Computed values

## Ba3ZnAs2O (space group P4/mmm)
r2SCAN meta-GGA results
hole mass (harmonic mean over directions): 0.340 m_e
median energy of the optical transitions: 4.283 eV

## Zr2Ni7 (space group C2/m)
r2SCAN meta-GGA results
reflectance (450 nm): 55 %
reflectance (550 nm): 58 %
reflectance (633 nm): 63 %
reflectance (650 nm): 63 %

## CsDyCdSe3 (space group Cmcm), geometry: r2SCAN-rVV10
r2SCANh results
remark: 4f levels left out
theoretical least direct gap: 3.26 eV
experiment: band gap 2.51 eV (single crystal, (001) face)

## Ti2TaNbC4 (space group P2/m)
r2SCAN meta-GGA results
wavelength (dip in reflectance): 610 nm
reflectance (dip in reflectance): 32 %

## Ga4TeSe3 (space group P63mc), +1.5% uniaxial strain along [1-100], other dimensions held
HSE06@PBE results
theoretical band gap: 0.9 eV

## molybdenite (MoS2) (space group P63/mmc), Ag_Mo center, at the allowed chemical potentials that minimize its formation energy
r2SCAN+rVV10 with HSE06 band edges results
formation energy with Fermi level in mid gap: 4.12 eV

## Ba3Sr5Ti8O24 (space group P4/mmm), (110) in-plane biaxial strain of +3%, no out-of-plane cell relaxation
r2SCAN meta-GGA results
mean distance to the nearest neighbour: 2.096 Å
shortest distance from Sr to its first shell of neighbours: 2.757 Å
longest distance from Sr to its first shell of neighbours: 2.931 Å

## TiSi15C16 (space group P3m1)
HSE06 hybrid DFT results
density: 3.28 g/cm³
energy above competing phases: 79 meV/atom